Q: What does derived from HSE06, and from the study of doping limits (r²SCAN, against HSE06's band edges) give for Y2MoN4 (space group Pnma)?
A: The energy difference between the n-type and p-type doping limits is 2.54 eV.

Q: What does derived from HSE06, and from the study of doping limits (r²SCAN, against HSE06's band edges) give for Cs3CuS2 (space group R-3c)?
A: The energy difference between the n-type and p-type doping limits is 2.42 eV.